At the r2SCANh level, KV3O5 (P21) shows a band gap by r2SCANh of 1.92 eV and an excess of the least direct gap over the band gap by r2SCANh of 0.13 eV.

According to r2SCANh, Bi2AlCrO6 (Pc) has a band gap by r2SCANh of 3.41 eV and an excess of the least direct gap over the band gap by r2SCANh of 0.10 eV.

At the r2SCANh level, trigonal CrSe$_6$Sn$_2$Tl (P-31m) shows a band gap by r2SCANh of 1.21 eV and an excess of the least direct gap over the band gap by r2SCANh of 0.05 eV.